DFT-HSE06 predicts that the (10-14) face of TlPrTe$_{2}$ (space group R-3m, #166) (top layer Te, then TlPr, from the bulk band edges) (remark: 4f levels left out) has a surface electron affinity of 3.23 eV.

DFT-HSE06 gives the (001) surface of La2CrO6 (space group C2/c) (ending in LaO over O, from the bulk band edges) a surface electron affinity of 2.76 eV.

DFT-r2SCAN gives the (010) face of Pr$_{2}$SiO$_{4}$(CN$_{2}$) (space group P-1, #2) (top layer N, then O, from the bulk band edges) (remark: 4f levels left out) a surface electron affinity of 1.74 eV.

mBEEF predicts that the (010) face of barium carbide (space group C2/c, #15) (9.4 Å film) has a surface electron affinity of 1.84 eV.

DFT-r2SCAN gives the (11-20) face of CuPt-type InGaP$_{2}$ (top layer InGaP$_{2}$, then InGaP$_{2}$, from the bulk band edges) a surface electron affinity of 4.18 eV.

DFT-HSE06 gives the (110) surface of ZnFeAlO4 (space group Imma) (ending in half a plane of Zn over FeAlO4, from the bulk band edges) a surface electron affinity of 3.46 eV.

TASK gives the (010) face of Ga$_{2}$Al$_{2}$NP$_{3}$ (space group Cm, #8) (9.1 Å film) a surface electron affinity of 3.83 eV.

HISS predicts that the (010) surface plane of PbN₃Br (space group No. 62) (6.3 Å film) has a surface electron affinity of 3.31 eV.